Compound & Symmetry & Functional & Magnetization M [μ_B/atom] \\
\hline
FePd5Ag2 & I4/mmm, No. 139 & DFT-r2SCAN & 0.00 \\